Simulation summary

| Compound | Space group | Theory | Remark | Result |
|---|---|---|---|---|
| Al2SiS | I-42d, #122 | r2SCAN | signs depend on the cell's orientation | ions' part of the Pockels coefficient (r63) 0.10 pm/V; ions' part of the Pockels coefficient (r41) -0.20 pm/V |
| HgMgSi2P4 | I-4, #82 | r2SCAN | signs depend on the cell's orientation | ions' part of the Pockels coefficient (r63) 0.42 pm/V; ions' part of the Pockels coefficient (r41) 0.26 pm/V; ions' part of the Pockels coefficient (r13) -0.10 pm/V; ions' part of the Pockels coefficient (r51) 0.01 pm/V |
| wurtzite-stannite MgCu2SiSe4 | - | r2SCAN | signs depend on the cell's orientation | ions' part of the Pockels coefficient (r33) -0.29 pm/V; ions' part of the Pockels coefficient (r23) 0.43 pm/V; ions' part of the Pockels coefficient (r42) 0.21 pm/V; ions' part of the Pockels coefficient (r13) 0.03 pm/V; ions' part of the Pockels coefficient (r51) 0.27 pm/V |
| Ag2Nb4O11 | Cc | r2SCAN | signs depend on the cell's orientation | ions' part of the Pockels coefficient (r33) 72.3 pm/V; ions' part of the Pockels coefficient (r42) 30.0 pm/V; ions' part of the Pockels coefficient (r31) -17.2 pm/V; ions' part of the Pockels coefficient (r62) 8.40 pm/V; ions' part of the Pockels coefficient (r11) 7.75 pm/V; ions' part of the Pockels coefficient (r23) 5.28 pm/V |
| Cu2YLaO2Se2 | P4mm, #99 | r2SCAN | signs depend on the cell's orientation | ions' part of the Pockels coefficient (r33) -1.06 pm/V; ions' part of the Pockels coefficient (r13) 0.65 pm/V; ions' part of the Pockels coefficient (r51) -0.93 pm/V |
| ZrSmF7 | P2_1, #4 | r2SCAN | signs depend on the cell's orientation | ions' part of the Pockels coefficient (r22) 0.59 pm/V; ions' part of the Pockels coefficient (r32) 0.20 pm/V; ions' part of the Pockels coefficient (r43) 0.14 pm/V; ions' part of the Pockels coefficient (r12) -0.15 pm/V; ions' part of the Pockels coefficient (r52) 0.09 pm/V; ions' part of the Pockels coefficient (r41) 0.04 pm/V |
| Al5P3S3 | Pmm2 | r2SCAN | signs depend on the cell's orientation | ions' part of the Pockels coefficient (r23) -0.32 pm/V; ions' part of the Pockels coefficient (r42) -0.38 pm/V; ions' part of the Pockels coefficient (r33) 0.09 pm/V |
| AsP2O7 | P1, #1 | r2SCAN | signs depend on the cell's orientation | ions' part of the Pockels coefficient (r11) 6.82 pm/V; ions' part of the Pockels coefficient (r31) 5.74 pm/V; ions' part of the Pockels coefficient (r53) 2.77 pm/V; ions' part of the Pockels coefficient (r21) 3.89 pm/V; ions' part of the Pockels coefficient (r43) 2.95 pm/V; ions' part of the Pockels coefficient (r33) 3.54 pm/V |
| chalcopyrite SnBeAs2 | - | r2SCAN | signs depend on the cell's orientation | ions' part of the Pockels coefficient (r63) -0.03 pm/V; ions' part of the Pockels coefficient (r41) 0.62 pm/V |
| BPSe4 | I-4, #82 | r2SCAN | signs depend on the cell's orientation | ions' part of the Pockels coefficient (r41) -0.62 pm/V; ions' part of the Pockels coefficient (r63) -0.45 pm/V; ions' part of the Pockels coefficient (r13) -0.81 pm/V; ions' part of the Pockels coefficient (r51) -0.08 pm/V |
| Nb3SBr7 | P3m1, #156 | r2SCAN and r2SCAN+rVV10 | signs depend on the cell's orientation | ions' part of the Pockels coefficient (r33) -0.17 pm/V; ions' part of the Pockels coefficient (r51) -1.18 pm/V; ions' part of the Pockels coefficient (r13) -0.74 pm/V; ions' part of the Pockels coefficient (r22) -0.23 pm/V |
| GeAs4Se8 | F-43m, #216 | r2SCAN and r2SCAN+rVV10 | signs depend on the cell's orientation | ions' part of the Pockels coefficient (r41) 1.30 pm/V |
| YAgSe2 | P212121 | r2SCAN | signs depend on the cell's orientation | ions' part of the Pockels coefficient (r63) 1.41 pm/V; ions' part of the Pockels coefficient (r41) 1.37 pm/V; ions' part of the Pockels coefficient (r52) 1.11 pm/V |
| NbInB2O6 | Pmn2_1, #31 | r2SCAN | signs depend on the cell's orientation | ions' part of the Pockels coefficient (r51) -11.2 pm/V; ions' part of the Pockels coefficient (r33) -4.28 pm/V; ions' part of the Pockels coefficient (r42) -1.72 pm/V; ions' part of the Pockels coefficient (r23) 1.10 pm/V; ions' part of the Pockels coefficient (r13) 0.57 pm/V |
| TaGaO4 | Pnc2, #30 | r2SCAN | signs depend on the cell's orientation | ions' part of the Pockels coefficient (r33) 4.73 pm/V; ions' part of the Pockels coefficient (r51) 2.00 pm/V; ions' part of the Pockels coefficient (r42) 1.88 pm/V; ions' part of the Pockels coefficient (r13) 1.83 pm/V; ions' part of the Pockels coefficient (r23) 1.11 pm/V |
| Sc2TiO5 | Cmc21 | r2SCAN | signs depend on the cell's orientation | ions' part of the Pockels coefficient (r51) -3.21 pm/V; ions' part of the Pockels coefficient (r33) -0.98 pm/V; ions' part of the Pockels coefficient (r13) -0.51 pm/V; ions' part of the Pockels coefficient (r42) 0.22 pm/V; ions' part of the Pockels coefficient (r23) -0.17 pm/V |
| lisitsynite (KSi2BO6) | - | r2SCAN | signs depend on the cell's orientation | ions' part of the Pockels coefficient (r52) 0.17 pm/V; ions' part of the Pockels coefficient (r41) 0.14 pm/V; ions' part of the Pockels coefficient (r63) 0.01 pm/V |
| Mo2Se3S | P3m1, #156 | r2SCAN and r2SCAN+rVV10 | signs depend on the cell's orientation | ions' part of the Pockels coefficient (r33) 0.24 pm/V; ions' part of the Pockels coefficient (r22) 0.00 pm/V; ions' part of the Pockels coefficient (r51) 0.02 pm/V; ions' part of the Pockels coefficient (r13) 0.03 pm/V |
| Al4Sr9Ba3O16F4 | P422, #89 | r2SCAN | signs depend on the cell's orientation | ions' part of the Pockels coefficient (r41) -0.24 pm/V |